Calculated properties

Task: estimate the r²SCAN and PBEsol+U result for CrAsTe (P213).
Answer: frequency of the strongest IR mode 220 1/cm, integrated intensity of the strongest infrared absorption band 16.3 km/mol, sum of infrared (IR) band intensities 59.5 km/mol and highest polar LO phonon frequency 254 1/cm

Task: estimate the DFT-r2SCAN result for CdC7H2O6·3H2O (P1).
Answer: frequency of the strongest IR mode 3455 1/cm, integrated intensity of the strongest infrared absorption band 2462 km/mol, sum of infrared (IR) band intensities 15655 km/mol and highest polar LO phonon frequency 3717 1/cm